Computed values

Formula  Symmetry  Method  Result
KCd(NO2)3  R3  at 0 K, r2SCAN  largest linear electro-optic coefficient at constant strain 3.37 pm/V; maximum clamped electro-optic figure of merit n³r/ε (ε along the field) 2.08 pm/V; highest clamped EO figure of merit n³r 15.1 pm/V
tetragonal RbNbO3 (rubidium niobate)  P4mm  at 0 K, r2SCAN  largest linear electro-optic coefficient at constant strain 20.84 pm/V; clamped (n³r)_max 147.0 pm/V; maximum clamped n³r/ε (ε along the applied field) 6.04 pm/V
PbGeS3  P21  at 0 K, r2SCAN+rVV10  largest linear electro-optic coefficient at constant strain 10.13 pm/V; clamped (n³r)_max 178.3 pm/V; maximum clamped n³r/ε (ε along the applied field) 10.40 pm/V
monoclinic NH4La(SO4)2 (lanthanum ammonium sulfate)  P21/m  at 0 K, the Pockels tensor  largest linear electro-optic coefficient at constant strain 0.00 pm/V; maximum clamped n³r/ε (ε along the applied field) 0.00 pm/V; clamped (n³r)_max 0.0 pm/V
SrGaAsO  P63mc  at 0 K, r2SCAN  largest linear electro-optic coefficient at constant strain 1.84 pm/V; clamped (n³r)_max 23.5 pm/V; maximum clamped n³r/ε (ε along the applied field) 2.04 pm/V